DFT results

compound & space group & functional & result \\
\hline
MnP-type PtGe & Pnma & PBEsol with spin–orbit coupling & resistivity at 300 K with current parallel to a 32 μΩ-cm; ρ_b(300 K) 22 μΩ-cm; resistivity parallel to c at 300 K 27 μΩ-cm \\
hexagonal magnesium platinum silicide (Mg2PtSi) & P6_3/mmc & PBEsol with spin–orbit coupling & resistivity at 300 K with current parallel to a 10 μΩ-cm; resistivity parallel to c at 300 K 89 μΩ-cm \\
hexagonal calcium nickel silicide (CaNi2Si) & P6_3/mmc & DFT (r2SCAN) & resistivity at 300 K with current parallel to a 8.5 μΩ-cm; resistivity parallel to c at 300 K 50 μΩ-cm \\
V2WMo2 & R-3m & PBEsol with spin–orbit coupling & resistivity at 300 K with current parallel to a 6.3 μΩ-cm; resistivity parallel to c at 300 K 8.8 μΩ-cm \\
hexagonal LaPtIn intermetallic & P-62m & DFT (r2SCAN) & resistivity at 300 K with current parallel to a 87 μΩ-cm; resistivity parallel to c at 300 K 48 μΩ-cm \\
orthorhombic hafnium zirconium nitride (HfZr2N) & Cmc2_1 & PBEsol with spin–orbit coupling & resistivity at 300 K with current parallel to a 42 μΩ-cm; ρ_b(300 K) 130 μΩ-cm; resistivity parallel to c at 300 K 56 μΩ-cm \\
orthorhombic Pd2Sn intermetallic & Pnma & DFT (r2SCAN) & resistivity at 300 K with current parallel to a 19 μΩ-cm; ρ_b(300 K) 16 μΩ-cm; resistivity parallel to c at 300 K 24 μΩ-cm \\
LaIr2GeSi & I4mm & DFT (r2SCAN) & resistivity at 300 K with current parallel to a 29 μΩ-cm; resistivity parallel to c at 300 K 9.5 μΩ-cm \\
tetragonal NbPd4 intermetallic & I4/m & DFT (r2SCAN) & resistivity at 300 K with current parallel to a 25 μΩ-cm; resistivity parallel to c at 300 K 25 μΩ-cm \\
orthorhombic La5P4S & Immm & DFT (r2SCAN) & resistivity at 300 K with current parallel to a 26 μΩ-cm; ρ_b(300 K) 24 μΩ-cm; resistivity parallel to c at 300 K 30 μΩ-cm \\
tetragonal strontium magnesium iridium silicide (SrMgIr2Si) & P4/nmm & DFT (r2SCAN) & resistivity at 300 K with current parallel to a 24 μΩ-cm; resistivity parallel to c at 300 K 6.3 μΩ-cm \\
Nb4CoP & P4/mcc & DFT (r2SCAN) & resistivity at 300 K with current parallel to a 130 μΩ-cm; resistivity parallel to c at 300 K 97 μΩ-cm \\
orthorhombic SrSn intermetallic & Cmcm & PBEsol with spin–orbit coupling & resistivity at 300 K with current parallel to a 41 μΩ-cm; ρ_b(300 K) 87 μΩ-cm; resistivity parallel to c at 300 K 31 μΩ-cm \\
trigonal titanium tantalum nitride (TiTaN) & P3m1 & PBEsol with spin–orbit coupling & resistivity at 300 K with current parallel to a 28 μΩ-cm; resistivity parallel to c at 300 K 17 μΩ-cm \\
hexagonal DyPdIn intermetallic & P-62m & DFT (r2SCAN) & resistivity at 300 K with current parallel to a 86 μΩ-cm; resistivity parallel to c at 300 K 32 μΩ-cm \\
hexagonal calcium rhodium arsenide (CaRh6As4) & P-6m2 & DFT (r2SCAN) & resistivity at 300 K with current parallel to a 62 μΩ-cm; resistivity parallel to c at 300 K 66 μΩ-cm \\